Computed values

1. LuCu2 (space group Imma, orthorhombic): r2SCAN color coordinate L* 86, CIE 1976 a* coordinate 1, b* 19, chroma C* 19
2. ScNiCuSi2 (space group I-4m2, tetragonal): r2SCAN color coordinate L* 72, CIE 1976 a* coordinate 2, b* 0.00, chroma C* 2
3. TaWMo2 (space group Imm2, orthorhombic): r2SCAN color coordinate L* 80, CIE 1976 a* coordinate 1, b* 1, chroma C* 1
4. Zr2CoNi (space group P-1, triclinic): r2SCAN color coordinate L* 80, CIE 1976 a* coordinate 0.00, b* 3, chroma C* 3
5. BaRhIrSb2 (space group I-4m2, tetragonal): r2SCAN+rVV10 color coordinate L* 71, CIE 1976 a* coordinate 4, b* 5, chroma C* 6
6. Ti2MnRh2CuAl2 (space group P-4m2): r2SCAN color coordinate L* 79, CIE 1976 a* coordinate 1, b* 2, chroma C* 2
7. Y2Ru2Sn (space group Immm, orthorhombic): r2SCAN color coordinate L* 77, CIE 1976 a* coordinate 1, b* 3, chroma C* 3
8. YNi5Sb3 (space group Cmcm): r2SCAN color coordinate L* 75, CIE 1976 a* coordinate 2, b* 5, chroma C* 5
9. Ti5Ir4Ga (space group P4/mmm): r2SCAN color coordinate L* 74, CIE 1976 a* coordinate 0.00, b* -4, chroma C* 4
10. Ti2Au6Zn (space group C2/m, monoclinic): r2SCAN color coordinate L* 76, CIE 1976 a* coordinate 2, b* -3, chroma C* 4
11. TiPd4 (space group I4/m, tetragonal): r2SCAN color coordinate L* 86, CIE 1976 a* coordinate -5, b* -4, chroma C* 7
12. BaAu3Ga (space group I4mm, tetragonal): r2SCAN color coordinate L* 82, CIE 1976 a* coordinate -6, b* 2, chroma C* 7
13. Sc4Rh3Ir (space group I4/mmm, tetragonal): r2SCAN color coordinate L* 75, CIE 1976 a* coordinate 7, b* 23, chroma C* 24
14. Hf2PtN (space group Cmcm, orthorhombic): r2SCAN color coordinate L* 75, CIE 1976 a* coordinate 2, b* -1, chroma C* 2
15. La6SnP2Se3 (space group C2/m, monoclinic): r2SCAN+rVV10 color coordinate L* 57, CIE 1976 a* coordinate -1, b* -8, chroma C* 8
16. V2PdPt (space group Cmmm, orthorhombic): r2SCAN color coordinate L* 81, CIE 1976 a* coordinate 1, b* -1, chroma C* 2
17. Y3Au2Ga4 (space group C2/m, monoclinic): r2SCAN color coordinate L* 78, CIE 1976 a* coordinate 1, b* 5, chroma C* 5
18. Ba2SmCu3O7 (space group Pmmm): r2SCAN color coordinate L* 51, CIE 1976 a* coordinate 4, b* -1, chroma C* 5
19. Ca2Ni4Ge3P (space group P4mm, tetragonal): r2SCAN color coordinate L* 67, CIE 1976 a* coordinate 2, b* -7, chroma C* 7
20. La2Ni5Zn5 (space group Pmmm, orthorhombic): r2SCAN color coordinate L* 80, CIE 1976 a* coordinate 1, b* 4, chroma C* 4
21. SrScPt2Ga (space group I-4m2, tetragonal): r2SCAN color coordinate L* 72, CIE 1976 a* coordinate -6, b* 8, chroma C* 10
22. La2NiTe (space group R-3m, rhombohedral): r2SCAN+rVV10 color coordinate L* 69, CIE 1976 a* coordinate -3, b* -5, chroma C* 6
23. Y5NbRu6 (space group Immm, orthorhombic): r2SCAN color coordinate L* 74, CIE 1976 a* coordinate 2, b* 5, chroma C* 5
24. Mg2NiCu (space group Fm-3m, cubic): r2SCAN color coordinate L* 85, CIE 1976 a* coordinate -5, b* -2, chroma C* 5
25. NbPd9In2 (space group P4/mmm, tetragonal): r2SCAN color coordinate L* 85, CIE 1976 a* coordinate -1, b* 6, chroma C* 6
26. Ca2PtP2 (space group C2/m, monoclinic): r2SCAN color coordinate L* 65, CIE 1976 a* coordinate 2, b* 0.00, chroma C* 2
27. NbRhAuZn (space group P4mm, tetragonal): r2SCAN color coordinate L* 81, CIE 1976 a* coordinate -1, b* 9, chroma C* 9
28. LaIr2Ge2 (space group I4/mmm, tetragonal): r2SCAN color coordinate L* 72, CIE 1976 a* coordinate 3, b* -1, chroma C* 3
29. Sr2CaPt2 (space group Immm, orthorhombic): r2SCAN color coordinate L* 71, CIE 1976 a* coordinate 5, b* 7, chroma C* 9
30. ZrRhIn (space group Pnma, orthorhombic): r2SCAN color coordinate L* 78, CIE 1976 a* coordinate 0.00, b* 2, chroma C* 2
31. Cu12GaGe3 (space group P4/mmm, tetragonal): r2SCAN color coordinate L* 90, CIE 1976 a* coordinate -1, b* 27, chroma C* 27
32. Ag3AlSn (space group P21/m, monoclinic): r2SCAN color coordinate L* 89, CIE 1976 a* coordinate -1, b* 3, chroma C* 3